{"formula": "Fr2LiSbBr6", "sg": "Fm-3m", "xc": "r²SCAN+rVV10", "ΔE_hull [meV per atom]": 8, "theoretical density [g cm⁻³]": 5.19, "heat of formation with spin-orbit effects included [eV per atom]": -1.464}
{"formula": "monoclinic Cr(BF4)2(11-1)", "sg": "C2/c, no. 15", "case": "top layer F, then B", "xc": "r²SCAN+U", "computed electronic band gap of the surface [eV]": 2.19}
{"formula": "K4Pd(PO4)2", "sg": "P-1", "xc": "r²SCAN+rVV10", "heat of formation [eV per atom]": -2.2}
{"formula": "orthorhombic Pd2AuBi2", "sg": "Immm, no. 71", "xc": "r²SCAN", "Pd 4d orbital occupancy per atom": 9.4, "EF-referenced center of mass of the occupied Pd 4d partial DOS [eV]": -2.93, "Au 5d orbital occupancy per atom": 9.7, "EF-referenced center of mass of the occupied Au 5d partial DOS [eV]": -4.36, "Bi 6s orbital occupancy per atom": 1.9, "EF-referenced center of mass of the occupied Bi 6s partial DOS [eV]": -10.87}
{"formula": "Tb3Si2S8I", "sg": "C2/c", "case": "at 600 K", "xc": "r²SCAN", "median mean free path Λ of thermal energy carriers [nm]": 5.2, "κ-weighted median phonon speed [km/s]": 2.0, "median relaxation time τ of the heat carriers [ps]": 2.5}
{"formula": "rhombohedral Sr3InRhO6", "sg": "R-3c, no. 167", "case": "point defect Li_{Sr}, under the most favorable growth conditions for the defect", "xc": "r²SCAN with HSE06 band edges", "remark": "further charges may be stable", "charge-state 0 formation energy (EF at the VB maximum) [eV]": 1.37, "charge-state -1 formation energy (EF at the VB maximum) [eV]": 2.21}
{"formula": "monoclinic Sc2Ti3O9", "sg": "C2/c, no. 15", "xc": "G0W0 with the Bethe-Salpeter equation (from r²SCAN)", "remark": "estimated for the indirect exciton, with the direct one at 3.94 eV", "computed optical bandgap at the G0W0/BSE level [eV]": 3.81}
{"formula": "CdTe(110) on top of AgInTe2(110)", "xc": "r²SCAN+rVV10 with dielectric-dependent hybrid r²SCAN band edges", "remark": "not checked against measurements", "valence band offset Ev(CdTe) − Ev(AgInTe2) [eV]": -0.37, "conduction band offset Ec(CdTe) − Ec(AgInTe2) [eV]": 0.32}
{"formula": "cubic Ag3NbS4", "sg": "P-43m, no. 215", "case": "point defect Ag_{i}", "xc": "HSE06", "remark": "further charges may be stable", "(+/0) CTL above the VBM [eV]": 1.91, "(+/0) CTL below the CBM [eV]": 0.65}
{"formula": "triclinic C7H10N2O2", "sg": "P-1, no. 2", "xc": "r²SCAN+rVV10", "heat of formation [eV per atom]": -0.3}
{"formula": "monoclinic Sr3Cu2Sn4", "sg": "C2/m, no. 12", "xc": "r²SCAN", "wavelength of the reflectance dip [nm]": 460, "R_min at the reflectivity dip [%]": 40}
{"formula": "GaS", "sg": "R3m", "case": "at 600 K", "xc": "r²SCAN+rVV10", "cubic anharmonicity of the forces at classical thermal amplitudes as a percentage of the harmonic term": 24, "four-phonon share of heat-carrying phonon scattering in per cent": 20, "off-diagonal contribution to lattice thermal conductivity in percent": 1}
{"formula": "triclinic NiSc6Br10", "sg": "P-1, no. 2", "xc": "r²SCAN+rVV10", "elastic constant C45 [GPa]": 0.2, "elastic constant C46 [GPa]": -1.2, "elastic constant C56 [GPa]": -1.0}
{"formula": "Cu3Rh3Se8", "sg": "R-3m", "xc": "r²SCAN", "bulk resistivity times mean free path along the axis where the product is largest [×10⁻¹⁶ Ω m²]": 32.5}
{"formula": "cubic Fr2LiLuI6", "sg": "Fm-3m, no. 225", "xc": "r²SCAN+rVV10", "energy separation between the two highest valence bands [eV]": 0.00}
{"formula": "trigonal SrCa2P2", "sg": "P-3m1, no. 164", "xc": "r²SCAN", "computed Eg^dir [eV]": 2.29}